{"compound": "AuAlWO6", "space_group": "P2/c", "method": "DFT (r2SCAN)", "unit-cell volume (18 atoms) [Å³]": 230.2}
{"compound": "SrIF", "space_group": "Pnma", "method": "DFT (r2SCAN)", "unit-cell volume [Å³]": 338.5, "number of atoms in the cell": 12}
{"compound": "delafossite AgInO2", "space_group": "R-3m", "method": "WC", "unit-cell volume (hexagonal axes) [Å³]": 179.0, "number of formula units Z": 3, "volume per atom [Å³]": 14.92}
{"compound": "CdAlAsO", "space_group": "Pca21", "method": "optPBE-vdW", "unit-cell volume [Å³]": 316.6, "number of atoms in the cell": 16}
{"compound": "TaCoNi4", "space_group": "F-43m", "method": "DFT (r2SCAN)", "unit-cell volume (Z = 4) [Å³]": 280.6}
{"compound": "Sr8Pd3Ag2", "space_group": "Cmmm", "method": "DFT (r2SCAN)", "unit-cell volume (26 atoms) [Å³]": 883.0, "volume per atom [Å³]": 33.96}
{"compound": "half-Heusler TmPtSb", "method": "DFT (r2SCAN)", "unit-cell volume (Z = 4) [Å³]": 282.1}
{"compound": "B2 RuZr", "method": "TM", "unit-cell volume [Å³]": 34.32, "number of atoms in the cell": 2}
{"compound": "Lu4CGa2", "space_group": "I4/mmm", "method": "hybrid DFT (HSE06)", "unit-cell volume (14 atoms) [Å³]": 313.5}
{"compound": "Ca2VWO6", "space_group": "P2_1/c", "method": "DFT (r2SCAN)", "unit-cell volume [Å³]": 230.6, "number of formula units Z": 2}
{"compound": "TiHfSi", "space_group": "P6_3/mmc", "method": "PET-MAD-S 1.6 (machine-learned potential)", "unit-cell volume [Å³]": 100.1, "number of formula units Z": 2}
{"compound": "cubic perovskite CsCdCl3", "method": "DFT-PBEsol", "unit-cell volume (Z = 1) [Å³]": 141.3, "volume per atom [Å³]": 28.26}
{"compound": "Ba3CaF8", "space_group": "Pm-3m", "method": "DFT (r2SCAN)", "unit-cell volume [Å³]": 216.8, "number of formula units Z": 1}
{"compound": "ZrSn2S6", "space_group": "C2/m", "method": "DFT (LDA)", "unit-cell volume (18 atoms) [Å³]": 392.2}
{"compound": "La2FeNiO6", "space_group": "R-3", "method": "DFT-PBEsol", "unit-cell volume (hexagonal axes) [Å³]": 334.8, "number of atoms in the cell": 30, "volume per atom [Å³]": 11.16}
{"compound": "BeSi4O9", "space_group": "C2", "method": "DFT (r2SCAN)", "unit-cell volume [Å³]": 667.5, "number of atoms in the cell": 56, "volume per atom [Å³]": 11.92}